formula  symmetry  case  functional  remark  result  expt.
tetragonal WO3  I4mm  -  r²SCAN+D4  -  D_calc 5.96 g/cm3; energy above the convex hull of competing phases 151 meV/atom  WO3 (P21/c): density 7.16 g/cm³
monoclinic NaCoF3  Cc  -  DFT-PBE  -  E_f -2.06 eV per atom  -
tetragonal CsSnP  P4/nmm  -  DFT-PBEsol  -  lowest zone-centre optic mode frequency (negative when imaginary) 24.69 cm-1  -
Ga2SnBi2  R3m  -  DFT-r2SCAN  -  D_calc 6.82 g/cm3; energy above the convex hull of competing phases 31 meV/atom; cohesive energy E_c 2.69 eV per atom; total density of states (TDOS) at E_F 0.12 per eV per atom  -
Sc2FeGa  Fm-3m  -  DFT-r2SCAN  -  cell volume per atom 18.0 A^3/atom  -
bridgmanite (MgSiO3)  Pnma  -  diffusion Monte Carlo on cohesion (with LDA's fixed nodes, against r²SCAN)  -  DMC correction to E_coh -0.01 eV per atom  -
monoclinic TiSiO4  P2  Sb at the Ti position (site 2 of 2), 1 in every 6 substituted  DFT-PBE  -  computed widest gap in the density of states around E_F 2.001 eV; computed E_gap (HOMO-LUMO) 0.557 eV  -
Zr2CoRu  Fm-3m  -  DFT-r2SCAN  -  E_f -0.49 eV per atom  -
trigonal GaAlPS (0001) surface  P-3m1  -  HSE06, with the vacuum from r²SCAN+rVV10  -  surface ionization energy I from DFT-HSE06 5.09 eV; surface HSE06 electron affinity 3.31 eV  -
tetragonal TiMo2  I4/mmm  -  DFT-PBEsol  -  cell volume per atom 15.3 A^3/atom  -
chalcopyrite-type NaPN2  -  -  AFQMC on cohesion (with the RPA's size correction)  -  E_coh (AFQMC) 4.34 eV per atom; relative correlation contribution to the cohesive energy 48 %  -
tetragonal TiTaCoAl5  P4/mmm  -  DFT (LDA)  without LO-TO splitting  ω_max(Γ) 387 cm-1  -
triclinic Si2B3O4N3  P1  -  DFT-r2SCAN  -  cell volume per atom 11.3 A^3/atom  -
NaAg2PS4  I-42m  -  DFT-HSE06  -  computed E_g^dir 3.24 eV; D_calc 3.62 g/cm3; energy above the convex hull of competing phases -8 meV/atom  -
rhombohedral Bi2MgTe4  R-3m  -  r²SCAN+rVV10  -  electron effective mass in the lightest direction 0.21 m₀; maximum directional electron effective mass 0.34 m₀; conduction-band density of states effective mass 0.61 m₀; energy separation to the next conduction band at the CBM 0.48 eV; smallest vertical gap to the next band up among states near the conduction band edge 0.36 eV; smallest principal effective mass of holes 0.43 m₀  -
monoclinic K2C2O5  C2  -  r²SCANh  -  magnetic moment per atom 0.00 μB/atom  -